First-principles data

With r2SCAN, we obtain for TlSe (Fm-3m) a square root of the Fermi-surface average of v_F² of 8.43 10⁵ m/s, an ω$_p$,a of 6.13 eV, an ω$_p$,b of 6.13 eV and an ω$_p$,c of 6.13 eV.
With r2SCAN, we obtain for iron monoaluminide (Imma, No. 74) a square root of the Fermi-surface average of v_F² of 2.87 10⁵ m/s, an ω$_p$,a of 2.60 eV, an ω$_p$,b of 2.67 eV and an ω$_p$,c of 2.61 eV.